SrMoF6 in P312 was studied in LDA, where its net magnetic moment equals 2.0 μB/formula unit.
PtNi₃ in P6̄m2 was studied in PBE (remark: another spin order may be lower), where its net magnetic moment equals 2.38 μB/formula unit.
Fe₃DyB₂ in P6/mmm was studied in PBEsol+SOC (remark: another spin order may be lower), where its net magnetic moment equals 7.15 μB/formula unit.
Zr3Cu3GeSi2 in Fmmm was studied in r2SCAN, where its net magnetic moment equals 0.00 μB/formula unit.
C15 Ru₂La in Fd3̄m was studied in PBE, where its net magnetic moment equals 0.00 μB/formula unit.
Within r2SCAN, PdMgHo in P6̄2m (remark: 4f moments left out) is found to have a net magnetic moment of 0.00 μB/formula unit.
Within r2SCAN, BeHg₂Te₃ in Cc is found to have a net magnetic moment of 0.00 μB/formula unit.
Within r2SCAN+D4, PtHfGe in Pnma is found to have a net magnetic moment of 0.00 μB/formula unit.
Within r2SCAN, Sc12Co2OsSnSi2 in Immm (remark: the magnetic order is undecided) is found to have a net magnetic moment of 0.00 μB/formula unit.
Within r2SCAN, AlNb₂B₆ in P6/mmm is found to have a net magnetic moment of 0.00 μB/formula unit.
Within optB86b-vdW, r-BN in R3m is found to have a net magnetic moment of 0.00 μB/formula unit.
MnLiF₅ in I4̄ was studied in r2SCAN+U, where its net magnetic moment equals 0.00 μB/formula unit.
Within SCAN, delafossite MnCuO₂ in R3̄m (remark: another spin order may be lower) is found to have a net magnetic moment of 4.0 μB/formula unit.
Within AM05, CrZrNbN₃ in P3m1 is found to have a net magnetic moment of 0.00 μB/formula unit.
Tl₄NiBa in Pmma was studied in PBE, where its net magnetic moment equals 0.00 μB/formula unit.
ZnNaP in P4/nmm was studied in HSEsol, where its net magnetic moment equals 0.00 μB/formula unit.